formula & symmetry & method & EPC constant λ at an n-type doping level of 0.05 electrons/atom (r2SCAN) & Allen-Dynes logarithmic average frequency ωln for n-type doping of 0.05 carriers per atom, calculated with r2SCAN [meV] & anisotropic Tc at a doping of 0.05 electrons per atom (r2SCAN) [K] & r2SCAN superconducting transition temperature at a doping of 0.05 electrons per atom [K] \\
\hline
ordered HgTa0.5Nb0.5HS2 & P-6m2 & DFT-r2SCAN & 1.07 & 16.8 & 15.8 & 14.2 \\